Computed values

According to DFT (PBEsol), In₂GeHfO₇ (space group Cm) has a unit cell volume (22 atoms) of 308.5 Å³. According to optPBE-vdW, gamma-GeSe has a unit cell volume (Z = 4) of 205.9 Å³. At the DFT (r2SCAN) level, SrPd2Ga2 (space group I4/mmm) shows a unit cell volume of 202.6 Å³ and a number of atoms in the cell of 10. According to DFT (PBEsol), ordered Hf₀.₄Zr₀.₂Ti₀.₄N (space group Imm2) has a unit cell volume (20 atoms) of 213.8 Å³. According to r²SCAN+rVV10, ZrVTe4 (space group Pnma) has a unit cell volume (24 atoms) of 673.7 Å³ and a volume per atom of 28.07 Å³. At the PET-OMat-S (machine-learned potential) level, Co₂NBr (space group P3m1) shows a unit cell volume of 56.88 Å³ and a number of formula units Z of 1. According to DFT (r2SCAN), PdZnAgCu (space group P4mm) has a unit cell volume of 56.99 Å³ and a number of atoms in the cell of 4. At the r²SCAN+rVV10 level, BiSn₃SbSe₆ (space group P312) shows a unit cell volume (Z = 1) of 316.0 Å³ and a volume per atom of 28.73 Å³. At the DFT (r2SCAN) level, Mg₄ZnS₅ (magnesium zinc sulfide) (space group R3m) shows a unit cell volume (hexagonal axes) of 658.6 Å³ and a number of formula units Z of 3. According to DFT (PBEsol), cinnabar CdTe (space group P3121) has a unit cell volume of 182.2 Å³, a number of formula units Z of 3 and a volume per atom of 30.37 Å³. At the DFT (LDA) level, In₂SbAs (space group P4̄m2) shows a unit cell volume of 122.1 Å³ and a number of formula units Z of 1. According to DFT (r2SCAN), Sc3MgCd4 (space group I4/mmm) has a unit cell volume of 341.3 Å³, a number of atoms in the cell of 16 and a volume per atom of 21.33 Å³. At the optB88-vdW level, BaSrBiNbO6 (space group I-4) shows a unit cell volume of 312.5 Å³ and a number of formula units Z of 2. At the PET-OMAD-S+D3(BJ) (machine-learned potential) level, ordered Sr₀.₅Ca₀.₅O (space group P6̄m2) shows a unit cell volume of 58.11 Å³, a number of atoms in the cell of 4 and a volume per atom of 14.53 Å³. According to DFT (PBE), cubic ZnSe has a unit cell volume (Z = 4) of 187.8 Å³. According to Tersoff (force field), Si (space group C2/m) has a unit cell volume (16 atoms) of 337.1 Å³. At the r²SCAN+rVV10 level, the La-Pt-Ni compound La₂PtNi₃ (space group R3̄m) shows a unit cell volume (hexagonal axes, 18 atoms) of 307.0 Å³. At the DFT (r2SCAN) level, V₃Mo₂B₆ (vanadium molybdenum boride) (space group Cmmm) shows a unit cell volume of 201.3 Å³, a number of atoms in the cell of 22 and a volume per atom of 9.150 Å³. According to PET-OMat-S (machine-learned potential), A15 PtV₃ has a unit cell volume of 111.3 Å³, a number of atoms in the cell of 8 and a volume per atom of 13.92 Å³. At the DFT (r2SCAN) level, Na₂ZnO₂ (sodium zinc oxide) (space group P2₁/c) shows a unit cell volume of 258.8 Å³ and a number of atoms in the cell of 20. According to DFT (r2SCAN), V₁₆SiC₄ (space group C2/m) has a unit cell volume of 482.2 Å³ and a number of atoms in the cell of 42. At the DFT (r2SCAN) level, Ba₂CrNbO₆ (barium chromium niobium oxide) (space group Fm3̄m) (remark: not the ground state) shows a unit cell volume of 522.9 Å³ and a number of formula units Z of 4. According to r²SCAN+rVV10, full-Heusler CrCo₂Ge has a unit cell volume (Z = 4) of 182.4 Å³. According to DFT (LDA), InGa2N2As (space group Imm2) has a unit cell volume of 188.0 Å³ and a number of atoms in the cell of 12. According to DFT (PBE), Sc₂BeP₂S (space group P6̄m2) has a unit cell volume of 128.5 Å³ and a number of formula units Z of 1. At the DFT (r2SCAN) level, the Co-Ti-Al compound Co₂Ti₃Al₃ (space group P4/mmm) shows a unit cell volume of 112.2 Å³, a number of atoms in the cell of 8 and a volume per atom of 14.03 Å³. According to SCAN, ZB InAs has a unit cell volume of 225.8 Å³, a number of formula units Z of 4 and a volume per atom of 28.23 Å³. At the r²SCAN+D3(BJ) level, GeS (space group Cmcm) shows a unit cell volume of 191.8 Å³, a number of atoms in the cell of 8 and a volume per atom of 23.97 Å³. According to HSE06+D3, TiBr₂Cl (space group Amm2) has a unit cell volume (16 atoms) of 454.4 Å³ and a volume per atom of 28.40 Å³. At the DFT (PBEsol) level, Lu2TiNbGe2 (space group P-4m2) shows a unit cell volume of 116.6 Å³, a number of formula units Z of 1 and a volume per atom of 19.43 Å³. At the DFT (r2SCAN) level, Y4Zr3O12 (space group P1) shows a unit cell volume of 248.9 Å³ and a number of formula units Z of 1. According to rMS-RPBEl, ordered Mg₀.₅Cd₀.₂₅Zn₀.₂₅Te (space group P4̄m2) has a unit cell volume (8 atoms) of 269.4 Å³ and a volume per atom of 33.67 Å³.